First-principles data

An interstitial H atom (H_i) in Ge was studied in HSE06, where its net spin moment at charge +1 equals 0 Bohr magnetons and its net spin moment at charge -1 equals 0 Bohr magnetons.
Within HSE06, the Al-Si pair (Al_Hf–Si_Hf) in monoclinic HfO2 (remark: some electrons of Al_Hf–Si_Hf(-3) may be the host's own) is found to have a net spin moment at charge -3 of 0 Bohr magnetons.